Calculated properties

r²SCAN gives B2 Cr1 Mo1 in Amm2, no. 38 a unit-cell volume of 76.00 Å³ and a number of formula units Z of 2. HSEsol gives Mg1 Pd5 in P6̄2m, no. 189 a unit-cell volume (6 atoms) of 88.22 Å³. GGA-PBEsol predicts that In3PAs2 in I-4m2 has a unit-cell volume of 327.4 Å³ and a number of atoms in the cell of 12. MS1 gives Al1 Nb3 in Immm, no. 71 a unit-cell volume of 140.0 Å³, a number of atoms in the cell of 8 and a volume per atom of 17.50 Å³. GGA-PBEsol predicts that Hf4 S5 Se2 Te1 in Cm, no. 8 has a unit-cell volume (24 atoms) of 570.0 Å³. PET-OMat-S (machine-learned potential) gives Ta2CrMn2V in C2/m a unit-cell volume (12 atoms) of 165.8 Å³ and a volume per atom of 13.82 Å³. r²SCAN gives C1 Tc3 U1 in Pm3̄m, no. 221 a unit-cell volume (5 atoms) of 71.50 Å³ and a volume per atom of 14.30 Å³. r²SCAN predicts that Er1 Mn1 Ni4 in F4̄3m, no. 216 has a unit-cell volume (24 atoms) of 320.4 Å³. r²SCAN+U predicts that Al1 O16 Sr8 V3 in C2/m, no. 12 has a unit-cell volume of 729.1 Å³ and a number of formula units Z of 2. HSE gives Cd1 Mg1 Pb1 Sn1 Te4 in P2/m, no. 10 a unit-cell volume of 242.7 Å³ and a number of formula units Z of 1. r²SCAN gives B2 Ir3 Mg1 in P6/mmm, no. 191 a unit-cell volume (Z = 1) of 76.92 Å³. r²SCAN+rVV10 predicts that Nb11Co10Au4Hg4Sn11 in Amm2 has a unit-cell volume of 1430 Å³, a number of formula units Z of 2 and a volume per atom of 17.87 Å³. DFT-LDA predicts that Hg1 S1 Te5 Zn5 in P3m1, no. 156 has a unit-cell volume of 317.5 Å³ and a number of formula units Z of 1. r²SCAN gives Au1 Mg1 Y1 in P6̄2m, no. 189 a unit-cell volume (Z = 3) of 199.5 Å³ and a volume per atom of 22.17 Å³. r²SCAN predicts that B6 Hf3 Ta1 Tl2 in P3m1, no. 156 has a unit-cell volume (Z = 1) of 157.6 Å³ and a volume per atom of 13.13 Å³. PET-OMat-S (machine-learned potential) predicts that Ga2InP3 in I-4m2 has a unit-cell volume (12 atoms) of 271.6 Å³ and a volume per atom of 22.63 Å³. GGA-PBEsol predicts that cobalt monosilicide in F4̄3m, no. 216 has a unit-cell volume (Z = 4) of 127.0 Å³. r²SCAN gives Ga4 O9 Sc2 in C2/m, no. 12 a unit-cell volume (Z = 4) of 681.6 Å³. GGA-PBE predicts that Ga3 N4 Y1 in Cm, no. 8 has a unit-cell volume (16 atoms) of 213.9 Å³. r²SCAN+D3(BJ)-ATM predicts that Ge1 K2 Mg1 S4 in I4̄2m, no. 121 has a unit-cell volume of 374.1 Å³, a number of formula units Z of 2 and a volume per atom of 23.38 Å³. r²SCAN gives Co1 Ni6 Pd1 in P4/mmm, no. 123 a unit-cell volume of 89.56 Å³ and a number of atoms in the cell of 8. r²SCAN gives W2RuPt in Pmmm a unit-cell volume of 59.98 Å³ and a number of formula units Z of 1. GGA-PBEsol gives Mg1 Pb1 S1 Se1 in C2/m, no. 12 a unit-cell volume of 366.0 Å³ and a number of formula units Z of 4. GGA-PBEsol gives hcp Pt in P63/mmc a unit-cell volume of 30.38 Å³, a number of atoms in the cell of 2 and a volume per atom of 15.19 Å³.